First-principles data

| formula | space group | theory | sliding energy barrier [meV Å⁻²] | sliding energy barrier (higher value if there are two interlayer gaps) [meV Å⁻²] |
|---|---|---|---|---|
| Sc$_{2}$NCl$_{2}$ | No. 166 | r2SCAN+rVV10 | 0.95 | 0.95 |
| K$_{2}$NH$_{2}$ | No. 5 | r2SCAN+rVV10 | 1.16 | 1.16 |
| CdI2-type zirconium diselenide | - | r2SCAN+rVV10 | 2.76 | 2.76 |
| β-GaSe | P63/mmc | r2SCAN+D4 | 1.12 | 1.12 |
| SbS$_{2}$ | No. 12 | optB86b-vdW | 3.19 | 3.19 |
| 1T-hafnium disulfide | No. 164 | r2SCAN+rVV10 | 2.29 | 2.29 |